compound & space group & case & functional & result \\
\hline
PrNb3O9 & P21/c & - & DFT (r2SCAN) & elastic constant (C44) 56.9 GPa; elastic constant (C55) 103 GPa; elastic constant (C66) 82.2 GPa; elastic constant (C15) -0.4 GPa; elastic constant (C25) 11.4 GPa; elastic constant (C35) -0.6 GPa \\
A15 Nb$_3$Ir(1 1 1) slab & - & outermost layer Ir, subsurface 3 Nb & DFT (r2SCAN) & work function 3.9 eV \\